1. La2RuZn6 [C2/m]: r2SCAN meta-GGA ΔHf -0.29 eV atom⁻¹
2. AlSe [P63mc], two-dimensional crystal, 4 monolayers: DFT-LDA cleavage energy Ecl 0.13 J/m²
3. Au4BaSn6 [P-6m2]: r2SCAN meta-GGA maximum ρλ over the transport axes 23.0 ×10⁻¹⁶ Ω m²
4. AsBiO5Pb [C2/m]: r2SCAN meta-GGA calculated energy band gap 2.99 eV